DFT results

r²SCAN gives AgSi29N40 (P1, no. 1) a mean atomic volume of 11 Å³ per atom.
r²SCAN+rVV10 gives C$_{2}$H$_{6}$P$_{2}$S$_{6}$ (P2$_{1}$/c) a mean atomic volume of 16 Å³ per atom.